* rhombohedral TbTl4Te5 (space group R-3m, rhombohedral): r2SCAN+rVV10 (remark: 4f moments left out) net magnetic moment per f.u. 0.00 Bohr magnetons
* rocksalt GdAs: revPBE net moment 7.0 μB/formula unit
* 6H-FeBaO3 (space group P6_3/mmc, hexagonal): r2SCAN total spin moment per formula unit 3.33 μB
* cubic Laves phase Zn2Zr: vdW-DF3-opt2 total spin moment per formula unit 0.8 μB
* triclinic Mn2Li6O5F2 (space group P1, triclinic): r2SCAN+U magnetic moment 0.00 μB per formula unit
* rhombohedral TaOs3Rb2O12 (space group R-3m, rhombohedral): r2SCAN magnetic moment 0.00 μB/formula unit
* GdNiGa4 (space group Cmcm): r2SCAN magnetic moment 0.00 μB per formula unit
* trigonal ZrMgCl6 (space group P-31c, trigonal): r2SCAN+rVV10 magnetic moment 0.00 μB/formula unit
* monoclinic Pb7Sb2F20 (space group P2_1/m, monoclinic): r2SCAN+rVV10 magnetic moment 0.00 μB/formula unit
* cubic Ti4O3N (space group Pm-3m, cubic): r2SCAN M_tot 0.27 μB per formula unit
* monoclinic NiCo4V3Si4 (space group Pm, monoclinic): PBE (remark: another spin order may be lower) total spin moment per formula unit 1.69 μB
* monoclinic NiCo6Rh (space group Pm, monoclinic): PBEsol (remark: another spin order may be lower) magnetic moment 11.06 μB per formula unit
* rutile-type CrO2: r2SCANh net magnetic moment 2.00 μB per formula unit
* MnAu7 (space group I4/mmm): PBEsol magnetic moment 0.00 μB per formula unit
* tetragonal Al4NiCoIr2 (space group P4mm, tetragonal): r2SCAN (remark: another spin order may be lower) total spin moment 0.89 μB/formula unit
* monoclinic AlCo (space group Cm, monoclinic): LDA total magnetic moment 0.01 μB/formula unit
* monoclinic La4SI5 (space group C2/m, monoclinic): r2SCAN+rVV10 net moment per formula unit 0.00 μB
* Fe3PtNi (space group P4mm): r2SCAN (remark: another spin order may be lower) total spin moment per formula unit 10.11 μB
* MoReTe4 (space group P-6m2): LDA total spin moment 0.04 μB per formula unit
* monoclinic ZnFe2P2O8 (space group C2/c, monoclinic): r2SCAN+U total spin moment 0.00 μB/formula unit
* cubic Ca2Ge: r2SCAN total magnetic moment per formula unit 0.00 μB
* tetragonal TlRu2Li (space group I4/mmm, tetragonal): WC (remark: another spin order may be lower) total magnetic moment per formula unit 1.21 μB
* rhombohedral FeGd2I2 (space group R-3m, rhombohedral): r2SCAN+rVV10 (remark: the magnetic order is undecided) total magnetic moment 0.00 μB/formula unit
* tetragonal Al5RhCr (space group P4/mmm, tetragonal): r2SCAN total magnetic moment per formula unit 3.17 μB